First-principles data

monoclinic GaSn$_{5}$Te$_{6}$ in C2/m was studied in r2SCAN+rVV10, where its ρ × λ (worst axis) equals 29.8 ×10⁻¹⁶ Ω m².
Within r²SCAN, monoclinic Pr$_{3}$Os$_{2}$O$_{10}$ in C2/m (remark: 4f levels left out) is found to have a calculated bandgap energy of 0.0 eV.
Ba2NbMoO6 in Fm-3m (at 10 GPa) was studied in OFR2 (remark: not the ground state), where its magnetic moment per atom equals 0.0 Bohr magnetons per atom.
Within HSE, tetragonal PbNb$_{2}$GaSb$_{2}$ in P$\bar{4}$m2 is found to have a softest optical mode frequency at q = 0 (negative if unstable) of 78.63 cm^-1.
orthorhombic RbC$_{2}$N$_{2}$I$_{3}$ in Pmmn was studied in r2SCAN+rVV10, where its conduction-band effective mass equals 1.60 m0.
Within r²SCAN, rhombohedral Li$_{4}$NCl in R$\bar{3}$m is found to have a Li root mean square displacement (1D RMSD) at 298 K of 0.129 Å, a N root mean square displacement (1D RMSD) at 298 K of 0.090 Å and a Cl root mean square displacement (1D RMSD) at 298 K of 0.115 Å.
Within r²SCAN, monoclinic ZrTiO$_{4}$ (zirconium titanate) in P2/c is found to have an electron effective mass m$_{e}$* at 29° from a of 1.5 m0, a m$_{e}$* at 29° from the ab-plane normal of 3.1 m0 and an electron mass parallel to the b-axis of 4.8 m0.
Within r²SCAN, tetragonal Ir$_{2}$TiGe in I4/mmm is found to have an Ir 5d contribution to N(E$_{F}$) in states per eV per Ir atom of 0.11, a Ti 3d contribution to N(E$_{F}$) in states per eV per Ti atom of 0.23, a Ge 4s contribution to N(E$_{F}$) in states per eV per Ge atom of 0.010 and a Ge 4p contribution to N(E$_{F}$) in states per eV per Ge atom of 0.077.
Within r2SCAN+rVV10 shifted to the HSE06 gap, C9H8Br2O in P21/c is found to have a refractive index for 589 nm light polarised parallel to the b-axis of 1.82, a refractive index approximately perpendicular to (001) at a wavelength of 589 nm of 1.84 and a refractive index at 589 nm for light polarized at 3° to a of 1.87.
hexagonal LaAuSi in P6$_{3}$/mmc was studied in r²SCAN, where its elastic stiffness C11 equals 181 GPa, its elastic stiffness C12 equals 68.3 GPa, its elastic stiffness C13 equals 65.3 GPa, its elastic stiffness C33 equals 114 GPa and its elastic stiffness C44 equals 43.5 GPa.
Within r2SCAN+rVV10 shifted to the HSE06 gap, monoclinic Na$_{3}$La$_{2}$NdTe$_{6}$ in C2/m (remark: 4f levels left out) is found to have a calculated energy difference ΔE (absorption onset minus band gap) of 0.79 eV, a direct absorption onset at α = 10 μm⁻¹ of 2.78 eV, an α$_{dir}$(589 nm) of 0.00 per μm and a limiting efficiency of a 0.5-micrometre-thick solar cell based on the direct absorption spectrum of 5.9 %.
Within r2SCAN+rVV10, trigonal Cs$_{3}$TlCa$_{2}$Cl$_{9}$ in P$\bar{3}$m1 is found to have a NN Ca–Cl separation of 2.68 Å, a NN Tl–Cl separation of 2.77 Å and a NN Cs–Cl separation of 3.81 Å.
Within r²SCAN, orthorhombic Eu$_{2}$Pb in Pnma is found to have an EFG V$_{zz}$ (Pb) of 8.61 ×10²¹ V/m² and an EFG asymmetry parameter η at the Pb site of 0.27.
Within r²SCAN, trigonal Ta$_{4}$Ga$_{2}$CN in P$\bar{3}$m1 is found to have a CIELAB lightness of 77, a CIELAB red-green coordinate a* of 0.00, a b* coordinate in CIELAB colour space of 2 and a metric chroma C*$_{ab}$ of 2.
orthorhombic Sc$_{3}$Hf$_{2}$In$_{3}$ in Immm was studied in r²SCAN, where its magnetic moment per atom equals 0.0 Bohr magnetons per atom.
Within r²SCAN, tetragonal RbNdTa$_{2}$O$_{7}$ in P4/mmm is found to have an elastic stiffness C11 of 263 GPa, an elastic stiffness C12 of 6.9 GPa, an elastic stiffness C13 of 45.7 GPa, an elastic stiffness C33 of 106 GPa, an elastic stiffness C44 of 7.0 GPa and an elastic stiffness C66 of 64.4 GPa.
Within r²SCAN, orthorhombic Sc$_{2}$CoNiAl$_{4}$ in Amm2 is found to have a CIELAB lightness of 78, a CIELAB red-green coordinate a* of 1, a b* coordinate in CIELAB colour space of 1 and a metric chroma C*$_{ab}$ of 1.
FeNiPt2 in P4/mmm was studied in r2SCAN + spin-orbit coupling, where its orbital moment per Ni atom (M ∥ c) equals 0.067 μB.
Holes in Sb2Se3 in Fdd2 was studied in r2SCAN + spin-orbit coupling (remark: The undoped crystal's own electrons and holes change the coefficient by 10 μV/K or more up to 10¹⁸ per cm³ at 300 K, up to 10¹⁹ at 600 K and up to 10²⁰ at 900 K, and the second set's often at heavier doping and lower temperature too. Those values, of which some even have their sign reversed, hang on the gap, and on giving electrons and holes the same relaxation time. r2SCAN usually makes a gap too narrow. HSE06 gives these bands a gap of 0.39 eV), where its maximum power factor per unit relaxation time (PF/τ) for Seebeck magnitudes ≥ 100 μV/K at 300 K equals 9.1 ×10¹⁰ W/(m K² s).
a film of tetragonal MnF$_{2}$(100) on monoclinic BiVO$_{4}$(110) was studied in r2SCAN+rVV10, where its work of separation equals 0.676 J m-2, its shortest distance across the interface equals 2.03 Å and its interface dipole barrier equals 0.903 eV.
Within r²SCAN, YSc3P3 in P213 (remark: metallic, and in good metals electrons carry most of the heat) is found to have a K/μ of 2.37, a compressional wave velocity of 6.20 km/s, a transverse sound velocity of 3.22 km/s, a mean sound velocity v$_{m}$ of 3.61 km/s, a Debye characteristic temperature of 403 K and a minimal lattice thermal conductivity (k$_{min}$) of 0.99 W/(m·K).
Within HSE, the (11$\bar{1}$) surface of monoclinic Cd$_{2}$Zn$_{2}$Te$_{3}$Se in C2 (outermost layer ZnTe, subsurface CdTe, from the bulk band edges) is found to have a CBM depth below vacuum of 4.0 eV.
Within r²SCAN, tetragonal Ba$_{2}$Au$_{2}$In in P4/mbm is found to have an ω$_{p}$ of 3.26 eV, an rms Fermi velocity ⟨v_F²⟩^(1/2) of 4.23 ×10⁵ m/s, a ρλ of 21.4 ×10⁻¹⁶ Ω m², a minimum plasma frequency of 3.08 eV, a largest intraband plasma frequency of 3.60 eV and a resistivity scaling figure of merit ρλ for the best axis of 19.5 ×10⁻¹⁶ Ω m².
trigonal CsCuZnF$_{6}$ in P312 was studied in r²SCAN, where its V/N equals 17 Å^3/atom.